Computed values

NiCoF4 (space group Cmmm, #65) (evaluated at temperature T = 600 K) was studied in r2SCAN+U, where its lattice thermal conductivity within one 100 nm grain (a) equals 4.1 W/(m K), its lattice thermal conductivity within one 100 nm grain (b) equals 3.8 W/(m K) and its lattice thermal conductivity within one 100 nm grain (c) equals 6.9 W/(m K).
Ba3WN3 (space group P63/m) was studied in r2SCAN+rVV10, where its states at Fermi level with spin-orbit coupling equals 0.14 per eV per atom.
Within MACE-MPA-0 (machine-learned potential), Ti3Zn2In (space group P4/mmm, #123) is found to have a shear modulus (Hill average) of 49.47 GPa, a Young's modulus (Hill average) of 128.5 GPa, an elastic constant C11 of 163.4 GPa, an elastic constant C12 of 64.46 GPa, an elastic constant C13 of 94.25 GPa and an elastic constant C33 of 124.8 GPa.
The H interstitial in amorphous O0.6364Zr0.1818Al0.1818 (mean across sites) was studied in HSE06 (remark: this method missed its lab check; a learned potential made the glass; only 1 of 6 sites gave a value), where its vertical level above valence band (charge 0 to +1) equals 0.46 eV, its vertical level below conduction band (charge 0 to +1) equals 5.08 eV, its vertical level above valence band (charge 0 to -1) equals 4.29 eV and its vertical level below conduction band (charge 0 to -1) equals 1.25 eV.
Within r²SCAN, hyperkagome Na4Ir3O8 is found to have a shear modulus of 46 GPa and a Young's modulus of 117 GPa.
Within r2SCAN and r2SCAN+rVV10, SrTeSe2 (space group Pm, #6) (remark: signs depend on the cell's orientation) is found to have an electrons' part of the Pockels coefficient (r33) of 14.5 pm/V, an electrons' part of the Pockels coefficient (r23) of 8.21 pm/V, an electrons' part of the Pockels coefficient (r42) of 10.2 pm/V, an electrons' part of the Pockels coefficient (r53) of -4.62 pm/V, an electrons' part of the Pockels coefficient (r11) of 6.54 pm/V and an electrons' part of the Pockels coefficient (r13) of -1.61 pm/V.
Within r²SCAN, CaZn3 (space group Cmcm) is found to have an interband ε2 (0.5 eV) of 60, an interband ε2 (0.75 eV) of 58, an interband ε2 (1 eV) of 31, an interband ε2 (1.25 eV) of 18, an interband ε2 (1.5 eV) of 19 and an interband ε2 (2 eV) of 20.
YCoIn5 (space group P4/mmm) was studied in SCAN, where its density of states within about 0.2 eV of the Fermi level equals 0.319 states/eV per atom.
Within PBEsol, L12 ZrRh3 (space group Pm-3m) is found to have an isotropic shear modulus of 126 GPa, an isotropic Young's modulus of 321 GPa, an isotropic Poisson's ratio of 0.276, an elastic constant C11 of 355 GPa, an elastic constant C12 of 181 GPa and an elastic constant C13 of 181 GPa.
the (11-20) Co2Ag3Cu surface (space group P3m1, #156) (4.0 Å thin film) was studied in r²SCAN, where its work function equals 4.27 eV.
ordered CuIn0.5Ga0.5S2 (space group I-4, #82) was studied in r2SCAN shifted to the HSE06 gap, where its refractive index at 589 nm (across c) equals 2.90 and its refractive index at 589 nm (along c) equals 2.84.
Within HSE06, PrZnSbO (space group P4/nmm, #129) (remark: 4f levels left out) is found to have a computed least direct gap of 0.75 eV.
Al2SiS (space group I-42d, #122) was studied in PBEsol, where its static dielectric constant equals 13.5.
Within r2SCAN+rVV10, F-43m AlAs(110) on I-42d AgInS2(110), fit 2 (remark: this method missed its lab check) is found to have a valence offset (film less substrate) of 0.09 eV and a conduction offset (film less substrate) of 0.97 eV.
Within r²SCAN, amorphous Hf27Ta27Ti24La22 oxide (remark: a learned potential made the glass) is found to have a static dielectric constant of 21.1.
Within r2SCAN with HSE06 band edges, largely disordered Zn3Mo on HfO2, interfacial oxygen 7 nm⁻² (remark: a learned potential made the glass; doubtful) is found to have a hole barrier of 3.366 eV.
Within r2SCAN+rVV10, the (110) Ag2GeSe2S surface (space group Cmc21, #36) (outermost layer SeS, subsurface Ge) is found to have a tensile surface stress averaged over directions of 0.0 N/m.
Rb4Dy3ScSe8 (space group R-3m, #166) was studied in r2SCAN+rVV10, where its electron mass (in the ab plane) equals 0.65 m_e and its electron mass (along c) equals 0.95 m_e.
C12Cl8N4O2 (space group C2/m, #12) was studied in SevenNet-l3i5+D3(BJ) (machine-learned potential), where its lowest optical phonon at the zone centre (negative if imaginary) equals -80.39 cm⁻¹.
TmVO3 (space group Pnma, #62) was studied in r2SCAN+U, where its rms displacement at 298 K (Tm, a) equals 0.058 Å, its rms displacement at 298 K (Tm, b) equals 0.071 Å, its rms displacement at 298 K (Tm, c) equals 0.067 Å, its rms displacement at 298 K (V, a) equals 0.054 Å, its rms displacement at 298 K (V, b) equals 0.057 Å and its rms displacement at 298 K (V, c) equals 0.057 Å.
CdS (space group P63mc, #186) was studied in r2SCAN+rVV10, where its computed band gap equals 1.56 eV. In experiments on CdS (hexagonal (greenockite)), the band gap is 2.42 eV (direct).
Within r2SCAN with HSE06 band edges, an O vacancy in TiGe2O6 (space group C2/c, #15) (8f site, fractional coordinates 0.13, 0.52, 0.44) is found to have a transition level above valence band (+2/0) of 2.82 eV, a transition level below conduction band (+2/0) of 2.31 eV, a transition level above valence band (0/-1) of 4.53 eV, a transition level below conduction band (0/-1) of 0.59 eV, a transition level above valence band (-1/-2) of 4.69 eV and a transition level below conduction band (-1/-2) of 0.43 eV.
Within r²SCAN, NdIn3(BO3)4 (space group R32, #155) is found to have a density of 5.25 g/cm³ and an energy above competing phases of 21 meV/atom.
Within r²SCAN, La2Fe3CoSi4 (space group P-4m2, #115) is found to have a bulk modulus of 100 GPa.
SrAs2O6 (space group P-31m, #162) was studied in r²SCAN, where its energy above hull equals 0.0 meV/atom, its cohesive energy equals 4.66 eV/atom and its density equals 4.93 g/cm³.
ordered Sn0.5Ge0.5 (space group C2/m, #12) (biaxially strained by +1.6% in the (001) plane) was studied in r²SCAN, where its longest distance from Sn to its first shell of neighbours equals 2.843 Å and its strain normal to the (001) plane equals -1.046 %.
YPt2Al (space group Pnma) was studied in r²SCAN, where its states at Fermi level with spin-orbit coupling equals 0.50 per eV per atom and its cohesive energy with spin-orbit coupling equals 5.71 eV/atom.
La3GaN (space group Pm-3m, #221) was studied in r2SCAN+rVV10, where its absorption of a small sphere in water (400 to 700 nm) equals 23 μm²/μm³ and its absorption of a small sphere in water (700 to 1350 nm) equals 3.8 μm²/μm³.
a rhombohedral TlBiS2(0001)/cubic InP(111)A junction, coincidence cell 2 was studied in r2SCAN+rVV10 with HSE06 band edges, where its valence offset (film less substrate) equals -0.0428 eV and its conduction offset (film less substrate) equals -1.03 eV.
Mg2GeO4 (space group I-42d, #122) was studied in SevenNet-0 (machine-learned potential), where its formation energy equals -2.33 eV per atom.
Within HSE06+D3, LiBiF6 (space group P-1, #2) is found to have a net magnetic moment of 0.00 μB per atom.
Within r²SCAN, the (001) PrCo2In surface (space group Pmma, #51) (outermost layer In, subsurface Pr) is found to have a tensile surface stress averaged over directions of 0.8 N/m.